First-principles data

A randomly mixed alloy of ZnSn(As₁₋ₓPₓ)₂ (x = 0.375) (No. 122) was studied in HSE06, where its theoretical band-gap energy (incl. SOC) equals 1.03 eV and its theoretical bandgap bowing coefficient b equals 0.09 eV.
Within r2SCAN+rVV10, non-crystalline hafnium aluminum oxynitride (Al/(Hf+Al) = 0.17, N/(N+O) = 0.05) (remark: a learned potential made the glass; this method failed its lab check; its conductivities tend to be low) is found to have a 600 K thermal conductivity by the Allen-Feldman (AF) method of 1.01 W m-1 K-1.
Within r2SCAN, Hf₂MnCoIr₂Al₂ (No. 115) is found to have a magnetization M of 0.25 Bohr magnetons per atom.
Within r2SCAN, Sr₃ZnAl₄ (No. 59) is found to have a modulus of rigidity of 23.1 GPa, an elastic modulus (E) of 57.7 GPa, a ν of 0.25, a density ρ of 3.23 g/cm³, a bulk modulus under hydrostatic loading of 37.2 GPa and a universal anisotropy factor A_U of 1.3.
Holes in Sr2ZrGeO6 (Fm-3m) was studied in HSE06+SOC, where its thermopower at 600 K for a doping level of 1e+18 cm⁻³ equals 799 uV/K, its thermopower at 600 K for a doping level of 1e+19 cm⁻³ equals 601 uV/K, its thermopower at 600 K for a doping level of 1e+20 cm⁻³ equals 403 uV/K and its thermopower at 600 K for a doping level of 1e+21 cm⁻³ equals 210 uV/K.
Within r2SCAN+D3(BJ), KNa2P (Pmmn) is found to have a heat of formation of -0.44 eV per atom.
The (102) surface of Cu2AlBS4 (I-4) was studied in r2SCAN+rVV10, where its surface energy equals 0.77 J m⁻².
Within HSE06, BeSiS₃ (No. 136) is found to have a theoretical energy band gap of 3.54 eV.
Within r2SCAN, Mg₂AgAu₄In (No. 166) is found to have a theoretical energy band gap of 0.00 eV.
Within AM05, Mg4La2PtAg (Amm2) is found to have a mean density of states in a window of roughly ±0.2 eV centred on E_F of 0.575 states/eV per atom.
hcp elemental iron (No. 194) was studied in r2SCAN+SOC, where its total spin magnetisation (μ₀M_spin) equals 2.62 T. Measurements on Fe (cubic) find a saturation magnetisation of 2.15 T (298 K).
YAGG (Y₃Ga₃Al₂O₁₂) was studied in HSE06, where its theoretical energy band gap equals 5.74 eV.
CuMoO₄ (cupric molybdate) (No. 125) was studied in WC, where its theoretical energy band gap equals 0.00 eV.
Zr₆CoRh (No. 139) was studied in r2SCAN, where its interband contribution to ε_2 at 0.5 eV equals 96, its interband contribution to ε_2 at 0.75 eV equals 74, its interband contribution to ε_2 at 1 eV equals 42, its interband contribution to ε_2 at 1.25 eV equals 33, its interband contribution to ε_2 at 1.5 eV equals 33 and its interband contribution to ε_2 at 2 eV equals 24.
Pr₂C₂Te (No. 15) was studied in r2SCAN (remark: 4f levels left out), where its theoretical energy band gap equals 0.00 eV.
Ni₉CdIn₆Ga₂ (No. 191) was studied in a learned potential, on a structure that the potential relaxed and DFT didn't, where its MLIP-relaxed volume (no DFT relaxation) equals 16.38 Å³/atom, its formation energy from a machine-learning potential on its own relaxed structure without DFT relaxation equals -0.226 eV per atom and its MLP-predicted formation energy with respect to competing phases for a structure relaxed by the MLP only, without DFT equals 65 meV/atom.